Simulation summary

When intermetallic YPtGa [Pnma] is calculated with DFT-r2SCAN, the ρ_calc is 10.07 g/cm^3, the E_hull (compound itself excluded from the hull) is -74 meV atom⁻¹, the E_coh is 5.41 eV/atom and the electronic DOS g(E_F) is 0.52 per eV per atom.
We ran DFT-r2SCAN on Sc3Hf5N8 [R-3m] and found that its minimum Hf–N interatomic distance is 2.24 Å and its minimum Sc–N interatomic distance is 2.27 Å.
We ran DFT-r2SCAN on Sc2Ag2C (scandium silver carbide) [R-3m] and found that its lattice constant a is 3.290 Å, its cell length c is 27.69 Å, its ρ_calc is 6.097 g/cm^3 and its avg. NN distance r_NN is 2.496 Å.
We ran DFT-r2SCAN on YTa2Si2 (yttrium tantalum silicide) [I4/mmm] and found that its unscreened free-electron (Drude) plasma energy is 4.14 eV, its smallest eigenvalue of the unscreened plasma frequency tensor is 2.68 eV, its ħω of the lowest plasmon is 18.37 eV, its solar energy absorption of an opaque layer is 47 %, its daylight transmission at 10 nm thickness is 22 % and its width of the photon-energy range with hyperbolic dispersion is 0.00 eV.
We ran DFT-HSE06 on La on the Al site in rhombohedral LaAlO3 [R-3c] and found that its transition level ε(+2/0) measured from the VBM is 1.06 eV and its transition level ε(+2/0) measured down from the CBM is 4.37 eV.
When Cr3Ti4(PO4)6 [P-1] is calculated with r²SCAN+U (remark: without LO-TO splitting), the highest-frequency Γ mode without LO–TO splitting is 1195 cm^-1.
When C12H12O6P2Pb [C2/c] is calculated with r²SCAN+rVV10, the elastic stiffness constant C46 is 0.3 GPa.
When intermetallic Y5Cu2Au [I4/mcm] is calculated with DFT-r2SCAN, the first-neighbor distance r(Cu–Cu) is 2.44 Å, the minimum Y–Cu interatomic distance is 2.85 Å and the minimum Y–Au interatomic distance is 3.08 Å.
We ran r²SCAN+rVV10 on ordered Y3PtTe1.5S0.5 [C2/m] and found that its free-carrier plasma frequency is 1.91 eV, its root-mean-square Fermi velocity is 2.73 ×10⁵ m/s, its ρ_0λ product is 40.6 ×10⁻¹⁶ Ω m², its plasma frequency along the direction where it is lowest is 1.67 eV, its largest intraband plasma frequency is 2.25 eV and its ρλ product along the best axis is 33.2 ×10⁻¹⁶ Ω m².
When intermetallic Fe2MnAl [F-43m] is calculated with DFT-r2SCAN, the wavelength of the reflectance dip is 450 nm and the dip reflectance is 45 %.
We ran r²SCAN+rVV10 shifted to the HSE06 gap on Sr4PbTe5 (strontium lead telluride) [I4/mmm] and found that its n_⊥c (λ = 589 nm) is 4.09 and its index of refraction for c-polarized light (589 nm) is 2.87.
When CrAl2 [Pnma] is calculated with DFT-r2SCAN, the elastic stiffness constant C44 is 86.4 GPa, the elastic stiffness constant C55 is 58.4 GPa and the elastic stiffness constant C66 is 102 GPa.
When intermetallic CaEuPb2 [P4/mmm] is calculated with DFT-r2SCAN, the real dielectric function ε_1(633 nm) is -5.8 and the imaginary permittivity ε″ at 633 nm is 10.
When intermetallic TaMn4Ru [F-43m] is calculated with HISS (remark: without LO-TO splitting), the highest-frequency Γ mode without LO–TO splitting is 459 cm^-1.
We ran DFT-r2SCAN on intermetallic BaLaIn [P4/nmm] and found that its elastic stiffness constant C11 is 40.2 GPa, its elastic stiffness constant C12 is 7.1 GPa, its elastic stiffness constant C13 is 18.9 GPa, its elastic stiffness constant C33 is 40.3 GPa, its elastic stiffness constant C44 is 11.3 GPa and its elastic stiffness constant C66 is 14.7 GPa.
When Al vacancy in AgAl3As2Se2 [P-4m2] (site 2f at 0.5 0.5 0.26) is calculated with DFT-HSE06 (remark: further charges may be stable), the transition level ε(+1/-2) measured from the VBM is 0.77 eV, the transition level ε(+1/-2) measured down from the CBM is 1.29 eV, the transition level ε(-2/-3) measured from the VBM is 1.27 eV and the transition level ε(-2/-3) measured down from the CBM is 0.80 eV.
When SrIr4SnP2 (strontium iridium tin phosphide) [P4/mmm] is calculated with DFT-r2SCAN, the average interband contribution to Im(ε) in the 800–2500 nm range is 23.
We ran DFT-PBEsol on BiGaO3 (bismuth gallium oxide) [Pcca] and found that its E_form is -1.59 eV/atom.
We ran DFT-r2SCAN on Zr5Cd2B8Bi [P3m1] and found that its computed energy gap is 0.00 eV.
When Ti3Ni4Sb4 (titanium nickel antimonide) [I-42m] is calculated with DFT-r2SCAN, the static dielectric constant ε_0 is 25.1.
We ran DFT-r2SCAN on YCu2F6 [C2/m] and found that its elastic stiffness constant C46 is 6.4 GPa.
We ran DFT-r2SCAN on intermetallic WAl5 [P6_322] (calculated at 600 K) (remark: metallic, and in good metals electrons carry most of the heat; by r2SCAN, their part is 68 W/(m K) at 300 K; the lattice part leaves out scattering by electrons, so may be too high) and found that its lattice thermal conductivity is 4.9 W/mK, its isotopically pure lattice thermal conductivity is 4.9 W/mK, its phonon thermal conductivity κ_ph in grains of size 100 nm is 3.8 W/mK, its lattice thermal diffusivity α_L is 1.8 mm²/s, its isochoric heat capacity per unit volume is 2.65 MJ/(m³ K) and its heat-capacity-weighted anharmonic linewidth (% of frequency) is 2.0.
When ordered Mg0.25Hg0.5Zn0.25Se [R3m] is calculated with PET-OMat-S (machine-learned potential), the lowest zone-centre optic mode frequency (negative when imaginary) is 21.69 cm^-1.
When the largely disordered IrSr/a-Al2O3 interface is calculated with r²SCAN with HSE06 band edges (remark: a learned potential made the glass; doubtful), the p-SBH is 5.17 eV.